{"compound": "Cl5K2LiSn", "space_group": "Cmc2_1, no. 36", "method": "r²SCAN+rVV10", "volume of the conventional unit cell [Å³]": 982.8, "number of formula units Z": 4}
{"compound": "AsO", "space_group": "P-1", "method": "LDA", "conventional cell volume [Å³]": 54.83, "number of atoms in the cell": 4, "volume per atom [Å³]": 13.71}
{"compound": "Heusler AlCo2Ta", "method": "r²SCAN", "cell volume V (Z = 4) [Å³]": 207.6}
{"compound": "In4As2NP", "space_group": "Cm", "method": "r²SCAN", "unit cell volume (16 atoms) [Å³]": 386.0, "volume per atom [Å³]": 24.13}
{"compound": "Zn11Zr", "space_group": "I4_1/amd, no. 141", "method": "r²SCAN", "volume of the conventional unit cell (48 atoms) [Å³]": 704.2}
{"compound": "zinc-blende cadmium(II) telluride", "space_group": "F-43m, no. 216", "method": "PW91", "unit cell volume [Å³]": 290.1, "number of formula units Z": 4}
{"compound": "C2HfNb", "space_group": "R-3m, no. 166", "method": "PBEsol", "unit cell volume (hexagonal axes) [Å³]": 138.7, "number of formula units Z": 3, "volume per atom [Å³]": 11.56}
{"compound": "CuHf2Ir3Si4", "space_group": "P-4m2, no. 115", "method": "OFR2", "cell volume V (Z = 1) [Å³]": 151.5}
{"compound": "Cr3MnRuV3", "space_group": "Pmmm, no. 47", "method": "SevenNet-l3i5 (machine-learned potential)", "conventional cell volume [Å³]": 101.5, "number of atoms in the cell": 8}
{"compound": "MgHg2Se3", "space_group": "Cc", "method": "TM", "unit cell volume [Å³]": 673.1, "number of formula units Z": 4, "volume per atom [Å³]": 28.04}
{"compound": "Ge6Si5Ta", "space_group": "P-4m2, no. 115", "method": "GFN1-xTB (tight binding)", "conventional cell volume [Å³]": 274.2, "number of atoms in the cell": 12}
{"compound": "HfIrRhIn", "space_group": "I-4m2", "method": "PBEsol", "unit cell volume (8 atoms) [Å³]": 131.9}
{"compound": "In4NPSb2", "space_group": "I-4, no. 82", "method": "PBEsol", "volume of the conventional unit cell [Å³]": 419.1, "number of atoms in the cell": 16}
{"compound": "Rh2Te3", "space_group": "R-3c", "method": "r²SCAN", "volume of the conventional unit cell (hexagonal axes) [Å³]": 695.4, "number of atoms in the cell": 30}
{"compound": "AgAuCl4Zn", "space_group": "I-4, no. 82", "method": "r²SCAN", "volume of the unit cell (14 atoms) [Å³]": 353.4}
{"compound": "Ga2S2Se", "space_group": "R-3m, no. 166", "method": "LDA", "unit cell volume (hexagonal axes, 15 atoms) [Å³]": 282.9, "volume per atom [Å³]": 18.86}